Calculated properties

Fe3MnZr4 [P4/mmm, tetragonal] by r²SCAN -> imaginary part of the dielectric constant due to interband transitions at 3 eV 16, imaginary part of the dielectric constant due to interband transitions at 5 eV 11
hafnium diphosphide [I4/mcm, tetragonal] by r²SCAN -> imaginary part of the dielectric constant due to interband transitions at 0.5 eV 0.37, imaginary part of the dielectric constant due to interband transitions at 0.75 eV 1.6, imaginary part of the dielectric constant due to interband transitions at 1 eV 6.0, imaginary part of the dielectric constant due to interband transitions at 1.25 eV 9.2, imaginary part of the dielectric constant due to interband transitions at 1.5 eV 9.5, imaginary part of the dielectric constant due to interband transitions at 2 eV 8.8
La6Mg5Bi [Cmmm] by r²SCAN -> imaginary part of the dielectric constant due to interband transitions at 0.5 eV 42, imaginary part of the dielectric constant due to interband transitions at 0.75 eV 35, imaginary part of the dielectric constant due to interband transitions at 1 eV 36, imaginary part of the dielectric constant due to interband transitions at 1.25 eV 37, imaginary part of the dielectric constant due to interband transitions at 1.5 eV 29, imaginary part of the dielectric constant due to interband transitions at 2 eV 19
SnAg2LaSi [I4mm, tetragonal] by r²SCAN -> imaginary part of the dielectric constant due to interband transitions at 3 eV 15, imaginary part of the dielectric constant due to interband transitions at 5 eV 8.8